According to r2SCAN, La1 Pd9 Y2 in No. 166 has a hyperbolic bandwidth of 0.00 eV and an average imaginary part of the interband relative permittivity (800–2500 nm) of 36. At the r2SCAN level, Fe1 Mn3 S4 in No. 215 shows a principal EFG component V$_{zz}$ at the S site of -2.08 ×10²¹ V/m², a (V$_{xx}$ − V$_{yy}$)/V$_{zz}$ at the S site of 0.09, a S quadrupolar coupling constant C$_Q$ (absolute value) of 3.48 MHz and a highest pure quadrupole resonance frequency of sulfur of 1.74 MHz. At the r2SCAN and r2SCAN+rVV10 level, Ag1 Cu1 Si1 Te4 Zn1 in No. 82 shows a highest polar LO phonon frequency of 351 cm⁻¹. At the r2SCAN+rVV10 level, an A15 Nb$_3$Te(100)/cubic HfN(100) stack shows a work of interfacial separation of 2.73 J/m^2, a smallest cross-interface atomic separation of 2.20 Å and a ΔΦ (Nb$_3$Te relative to HfN) of 1.49 eV.